Simulation summary

With r2SCAN+rVV10, we obtain for the ThNi2 (0001)/ZrRu (111) interface a work of separation (WoS) of 4.16 J m-2, a shortest nearest-neighbour distance across the interface of 2.43 Å and a junction contact potential of 0.680 eV. Calculations on CaAgRhH6 [No. 216] ([001] axis strained uniaxially by -0.75%) with DD-r2SCANH yield a calculated energy band gap of 3.89 eV. With r2SCAN meta-GGA, we obtain for La2YO3 [No. 164] a L* value of 88, a CIE 1976 a* coordinate of -9, a color parameter b* of 24 and a C* of 26. With r2SCAN with HSE06 band edges, we obtain for a H interstitial defect (H_i) in Ca5Ge3O11 [No. 2] a (+/-) CTL above the VBM of 3.58 eV and a (+/-) CTL below the CBM of 1.61 eV. Calculations on C10H13ClN2O4S [No. 12] with r2SCAN+rVV10 shifted to the HSE06 gap yield a nb(589 nm) of 1.54, a refractive index at 589 nm in a direction 8° from the a axis of 1.78 and a refractive index approximately perpendicular to (001) at a wavelength of 589 nm of 1.90. With r2SCAN meta-GGA, we obtain for CaPtAl4 [No. 63] a DOS at the Fermi level of 0.28 per eV per atom. Calculations on AgMg3Cl8 [No. 12] with r2SCAN+rVV10 yield a Curie–Weiss θ of -14 K. Calculations on N on Zn's site in Zn2GaPN4 [I-4] (site 2a at 0 0 0, in equilibrium with the phases into which the crystal would decompose) with r2SCAN with HSE06 band edges (remark: further charges may be stable) yield a formation energy E_f of the defect with charge +3 for a Fermi level at the top of the valence band of 6.27 eV, a formation energy E_f of the defect with charge +2 for a Fermi level at the top of the valence band of 6.42 eV, a formation energy E_f of the defect with charge +1 for a Fermi level at the top of the valence band of 6.25 eV, a formation energy E_f of the defect with charge 0 for a Fermi level at the top of the valence band of 7.79 eV, a formation energy E_f of the defect with charge -1 for a Fermi level at the top of the valence band of 10.46 eV and a formation energy E_f of the defect with charge -2 for a Fermi level at the top of the valence band of 13.41 eV. Calculations on Sr3Ag11 [No. 71] with r2SCAN meta-GGA yield an RMS Fermi velocity vF,rms of 8.14 10⁵ m/s, an ωp (E ∥ a) of 5.22 eV, a plasma frequency along the b axis of 4.59 eV and a plasma frequency along the c axis of 4.68 eV. Calculations on I-42m Ag2ZnSnS4(110) on Pmn21 Cu2CdSiS4(010) with r2SCAN+rVV10 with HSE06 band edges yield a valence band offset of Ag2ZnSnS4 with respect to Cu2CdSiS4 of -0.33 eV and a conduction band offset of Ag2ZnSnS4 with respect to Cu2CdSiS4 of -1.36 eV. With r2SCAN meta-GGA, we obtain for La3YS4 [No. 12] a principal EFG component Vzz at the Y site of 0.74 ×10²¹ V/m² and a ηQ(Y) of 0.37. With r2SCAN+rVV10, we obtain for Cs2LaNdSe4 [No. 10] a shortest Nd–Se bond length of 2.98 Å, a shortest La–Se bond length of 3.02 Å and a shortest Cs–Se bond length of 3.59 Å.